formula & space group & system & observed & method & remark & result \\
\hline
TiNb2Sn & P4/mmm & - & - & DFT (r2SCAN) & - & free-carrier plasma frequency 4.08 eV; square root of the mean-square Fermi velocity 4.15 ×10⁵ m/s; ρλ 13.0 ×10⁻¹⁶ Ω m²; min. plasma freq. 3.91 eV; maximum plasma frequency 4.16 eV; ρλ along the most favorable axis 12.9 ×10⁻¹⁶ Ω m² \\
TlYSe2 & R-3m & carriers: electrons & - & a thermal average over PBEsol's bands (fitted to HSE06's, with spin-orbit coupling) & - & m*_cond (electrons, HSE06 bands) 1.122 m_e \\
RhSnTe & P21/c & T = 600 K & - & DFT (r2SCAN) & - & frequency below which phonons contribute 50% of κL 53 cm-1; frequency below which phonons contribute 90% of κL 122 cm-1 \\
Fe4Co3Si3 & R3m & - & - & DFT (r2SCAN) & - & compression modulus 246 GPa \\
V2Co3Ga3 & Immm & - & - & DFT (r2SCAN) & - & magnetization M 0.0 μB/atom \\
SrCa2PuO6 & R3 & - & - & DFT (r2SCAN) & - & magnetization M 0.2 μB/atom \\
Fr2PtSb & Amm2 & - & - & r2SCAN+rVV10 & - & volume 41 Å^3/atom \\
GaAlAsP & R3m & - & - & r2SCAN+SOC & - & σaa/τ at zero doping and T = 900 K 0.00048 ×10¹⁸ per Ω m s; intrinsic electrical conductivity in the c direction divided by the relaxation time at 900 K 0.00049 ×10¹⁸ per Ω m s \\
Pd5AlI2 & I4/mmm & - & - & r2SCAN+rVV10 & - & absorption cross section per unit volume of a small sphere in water from 400 to 700 nm 20 μm²/μm³; absorption cross section per unit volume of a small sphere in water from 700 to 1350 nm 3.6 μm²/μm³ \\
TlIn3(OH)8F4 & P-1 & (1-11)-oriented surface & - & r2SCAN+rVV10 & - & depth of the valence band maximum below the vacuum level in semilocal DFT 7.24 eV; depth of the conduction band minimum below the vacuum level in semilocal DFT 4.67 eV \\
Ti2TaZn & P4/mmm & - & - & DFT (r2SCAN) & - & absorptive part ε2 of the interband dielectric function averaged from 800 to 2500 nm 50 \\
Co5SiP2 & P-4m2 & - & - & r2SCAN+rVV10 & - & formation energy -0.4 eV atom⁻¹ \\
Ba7La & Fm-3m & - & - & DFT (r2SCAN) & - & site-projected magnetic moment of La 0.53 μB \\
TlAs & P-1 & - & - & r2SCAN+rVV10 & - & volumetric mass density 8.51 g/cc; atomization energy per atom 2.71 eV atom⁻¹; electronic DOS g(EF) 0.315 per eV per atom \\
GdNiIn2 & Cmcm & - & - & SCAN+rVV10 & - & near-Fermi-level density of states (DOS, window half-width ≈ 0.2 eV) 0.422 states/eV per atom; spin polarization ratio near the Fermi energy -20.73 %; largest atomic spin magnetic moment 7.004 μB \\
Ti2Zn & Cmcm & - & - & DFT (r2SCAN) & - & L* (CIELAB colour) 80; redness (a*) -2; b* 4; C* 4 \\
CuIn3P2S2 & P-4m2 & - & - & HSE06+SOC & - & σaa/τ at zero doping and T = 600 K 0.00029 ×10¹⁸ per Ω m s; σaa/τ at zero doping and T = 900 K 0.015 ×10¹⁸ per Ω m s; intrinsic electrical conductivity in the c direction divided by the relaxation time at 600 K 0.00030 ×10¹⁸ per Ω m s; intrinsic electrical conductivity in the c direction divided by the relaxation time at 900 K 0.015 ×10¹⁸ per Ω m s \\
Y5Al3C4 & P4/mbm & - & - & DFT (r2SCAN) & - & compression modulus 108 GPa \\
Y2O2Se (yttrium oxyselenide) & P-3m1 & temperature: 300 & - & Boltzmann equation in r2SCAN+rVV10 & - & average lattice thermal conductivity at 300 K (r2SCAN+rVV10) 16.6 W/m-K; κ_lat along the lowest-conductivity axis (T = 300 K, BTE, r²SCAN) 15.14 W/m-K; κph anisotropy ratio (max/min, 300 K, r2SCAN-BTE) 1.14; mean ratio of phonon line width to phonon frequency at 300 K (DFT-BTE, r2SCAN) 1.05 %; ratio of coherence conductivity κc to total lattice thermal conductivity κL at 300 K (BTE with the r2SCAN functional) 0.75 % \\
Hf2CoIrBi2 & Pm & - & - & DFT (r2SCAN) & - & CBM effective mass 0.16 m_e \\
CsBiMgTe3 & P21/m & - & - & r2SCAN+rVV10 & - & m*h,b 0.32 m_e; hole mass 3° off the a-axis 1.1 m_e; hole effective mass at 3° from the normal to the ab plane 18 m_e \\
SrSnGe & P63/mmc & - & - & DFT (r2SCAN) & - & strontium 4d density of states at the Fermi energy per eV per strontium atom 0.079; tin 5s density of states at the Fermi energy per eV per tin atom 0.033; tin 5p density of states at the Fermi energy per eV per tin atom 0.079; germanium 4s density of states at the Fermi energy per eV per germanium atom 0.036; germanium 4p density of states at the Fermi energy per eV per germanium atom 0.093 \\
spinel sodium tungstate & - & - & formation enthalpy -370.2 kcal/mol (298 K) & DFT (r2SCAN) & - & formation energy -2.3 eV atom⁻¹ \\
MgCd2Te3 & Cmc21 & under uniaxial strain of -1.5% in the [001] direction & - & r2SCAN+D3(BJ) & - & strain energy Es 1.269 meV atom⁻¹; uniaxial stress (tension positive) -0.784 GPa \\
CaCuAl2 & Cmcm & - & - & DFT (r2SCAN) & - & elastic modulus c44 43.5 GPa; elastic modulus c55 77.7 GPa; elastic modulus c66 43.0 GPa \\
LaInSe2 & R-3m & - & - & r2SCAN+rVV10 & - & CBM effective mass 1.00 m_e \\
SrCu2GeS4 & P3221 & interstitial hydrogen (H_{i}), at the chemical potential limit most favorable to the defect & - & r2SCAN with HSE06 band edges & - & defect formation energy ΔHD,q (q = +1, EF = EV) 1.00 eV; defect formation energy ΔHD,q (q = 0, EF = EV) 1.85 eV; defect formation energy ΔHD,q (q = -1, EF = EV) 2.72 eV \\
amorphous Si75Ba25 oxynitride with 51% N & - & - & - & r2SCAN+rVV10 & a learned potential made the glass & isochoric specific heat capacity from harmonic phonons at 500 K 0.634 J/(g K); isochoric specific heat capacity from harmonic phonons at 600 K 0.671 J/(g K) \\
Sc2SiS & Cmcm & neutral silicon vacancy defect (v_{Si}), Si-rich conditions & - & DFT (r2SCAN) & - & defect formation energy (no ionic relaxation) 2.61 eV; change in net magnetisation 0.0 μB \\
Sc2Zr2O7 & C2/m & - & - & DFT (LDA) & doubtful: it includes the strain energy of another functional's geometry & formation energy -3.7 eV atom⁻¹ \\
Ca4In2Al & R-3m & - & - & DFT (r2SCAN) & - & elastic modulus c11 62.0 GPa; elastic modulus c12 23.4 GPa; elastic modulus c13 10.8 GPa; elastic modulus c33 64.6 GPa; elastic modulus c44 20.8 GPa; elastic modulus c14 -7.3 GPa \\
CoRu4Ir & Amm2 & - & - & DFT (r2SCAN) & - & density of states at the Fermi energy 0.85 per eV per atom \\